Simulation summary

Mg$_{2}$Ir$_{2}$Al in P4/mbm, no. 127 was studied in r2SCAN meta-GGA, where its energy above hull equals 84 meV/atom, its cohesive energy equals 4.84 eV/atom, its states at Fermi level equals 0.15 per eV per atom, its unenhanced Sommerfeld coefficient equals 1.80 mJ/(mol K²), its density equals 9.13 g/cm³ and its formation energy with spin-orbit coupling equals -0.567 eV/atom. Ti$_{4}$Rh$_{3}$Zn in P4/mmm, no. 123 was studied in r2SCAN meta-GGA, where its energy above hull equals 73 meV/atom, its cohesive energy equals 5.21 eV/atom, its states at Fermi level equals 0.83 per eV per atom, its unenhanced Sommerfeld coefficient equals 15.60 mJ/(mol K²) and its density equals 7.84 g/cm³. Within r2SCAN+rVV10, AgTeSe$_{2}$ in P4/mmm, no. 123 is found to have an energy above hull of 30 meV/atom, a cohesive energy of 2.81 eV/atom, a states at Fermi level of 0.47 per eV per atom, an unenhanced Sommerfeld coefficient of 4.48 mJ/(mol K²), a density of 6.97 g/cm³ and a formation energy with spin-orbit coupling of -0.034 eV/atom. Within r2SCAN meta-GGA, SrPd4Sn12 in Im-3 is found to have an energy above hull of 32 meV/atom, a cohesive energy of 3.69 eV/atom, a states at Fermi level of 0.43 per eV per atom, an unenhanced Sommerfeld coefficient of 17.3 mJ/(mol K²), a density of 7.55 g/cm³ and a formation energy with spin-orbit coupling of -0.319 eV/atom. MnCoCuGa in F$\bar{4}$3m, no. 216 was studied in r2SCAN meta-GGA, where its energy above hull equals 34 meV/atom, its cohesive energy equals 3.84 eV/atom, its states at Fermi level equals 0.39 per eV per atom, its unenhanced Sommerfeld coefficient equals 3.68 mJ/(mol K²) and its density equals 8.17 g/cm³. AgZnGa$_{2}$ in C2/c, no. 15 was studied in r2SCAN meta-GGA, where its energy above hull equals 85 meV/atom, its cohesive energy equals 2.45 eV/atom, its states at Fermi level equals 0.26 per eV per atom, its unenhanced Sommerfeld coefficient equals 2.44 mJ/(mol K²) and its density equals 7.69 g/cm³. Within r2SCAN meta-GGA, Sr$_{6}$AgGa in I4/mmm, no. 139 is found to have an energy above hull of 32 meV/atom, a cohesive energy of 2.23 eV/atom, a states at Fermi level of 0.53 per eV per atom, an unenhanced Sommerfeld coefficient of 10.08 mJ/(mol K²) and a density of 3.47 g/cm³. Sr$_{3}$Au$_{2}$ in R$\bar{3}$, no. 148 was studied in r2SCAN meta-GGA, where its energy above hull equals 0.0 meV/atom, its cohesive energy equals 3.14 eV/atom, its states at Fermi level equals 0.54 per eV per atom, its unenhanced Sommerfeld coefficient equals 6.30 mJ/(mol K²), its density equals 6.56 g/cm³ and its formation energy with spin-orbit coupling equals -0.698 eV/atom. BaMgIn in P4/nmm, no. 129 was studied in r2SCAN meta-GGA, where its energy above hull equals 0.0 meV/atom, its cohesive energy equals 2.49 eV/atom, its states at Fermi level equals 0.64 per eV per atom, its unenhanced Sommerfeld coefficient equals 4.53 mJ/(mol K²) and its density equals 4.44 g/cm³. Within r2SCAN meta-GGA, PuO3 in Pm-3m is found to have an energy above hull of 231 meV/atom, a cohesive energy of 5.40 eV/atom, a states at Fermi level of 0.60 per eV per atom, an unenhanced Sommerfeld coefficient of 5.64 mJ/(mol K²), a density of 7.08 g/cm³ and a formation energy with spin-orbit coupling of -2.594 eV/atom. AgBi$_{2}$IrO$_{8}$ in Cmmm, no. 65 was studied in r2SCAN meta-GGA, where its energy above hull equals 66 meV/atom, its cohesive energy equals 3.87 eV/atom, its states at Fermi level equals 0.14 per eV per atom, its unenhanced Sommerfeld coefficient equals 4.0 mJ/(mol K²), its density equals 8.82 g/cm³ and its formation energy with spin-orbit coupling equals -0.690 eV/atom. Ce$_{2}$Co$_{12}$P$_{7}$ in P$\bar{6}$, no. 174 was studied in r2SCAN meta-GGA, where its energy above hull equals 2 meV/atom, its cohesive energy equals 4.91 eV/atom, its states at Fermi level equals 0.43 per eV per atom, its unenhanced Sommerfeld coefficient equals 21.2 mJ/(mol K²) and its density equals 7.88 g/cm³.